Calculations on CrInNa₂Se₄ (P2/m) with DFT-r2SCAN yield a magnetization M of 0.00 Bohr magnetons per atom. Calculations on Ti15WO32 (Fmmm) with r2SCANh (remark: the magnetic order is undecided) yield a magnetization M of 0.04 Bohr magnetons per atom. Calculations on CCo₆In₂N (Fm3̄m) with SOGGA yield a magnetization M of 0.42 Bohr magnetons per atom. With HSEsol, we obtain for La2MnZnAs2S2 (P-4m2) a magnetization M of 0.00 Bohr magnetons per atom. With DFT-r2SCAN, we obtain for Sc5TiZn4 (P4/mmm) a magnetization M of 0.00 Bohr magnetons per atom. Calculations on AsCl₆KMn (P312) with r2SCAN+U+rVV10 yield a magnetization M of 0.00 Bohr magnetons per atom. Calculations on N₄ScTa₃ (P3̄m1) with DFT-r2SCAN yield a magnetization M of 0.00 Bohr magnetons per atom. With r2SCAN+rVV10, we obtain for AgScZrTe4 (P2/m) a magnetization M of 0.00 Bohr magnetons per atom. With DFT-r2SCAN, we obtain for FeNi₉Zn₂ (P4/mmm) (-3% biaxial strain in the (001) plane) a magnetization M of 0.64 Bohr magnetons per atom. Calculations on Na₄O₆ (Cc) with DFT-r2SCAN yield a magnetization M of 0.10 Bohr magnetons per atom. With r2SCAN+U, we obtain for Mg₂NiO₄ (Imma) a magnetization M of 0.00 Bohr magnetons per atom. Calculations on RhTeY (F4̄3m) with DFT-r2SCAN yield a magnetization M of 0.00 Bohr magnetons per atom. Calculations on Cl₈Pb₂Pu (C2/m) with r2SCAN+rVV10 yield a magnetization M of 0.36 Bohr magnetons per atom. With DFT-r2SCAN, we obtain for V3S2Se4 (P-3m1) (on the lattice of Sn3S2Se4) a magnetization M of 0.38 Bohr magnetons per atom. With DFT-r2SCAN, we obtain for CaIn₂O₄ (calcium indate) (Cmcm) a magnetization M of 0.00 Bohr magnetons per atom. With DFT-r2SCAN, we obtain for CePu3P4 (Cmmm) a magnetization M of 1.98 Bohr magnetons per atom.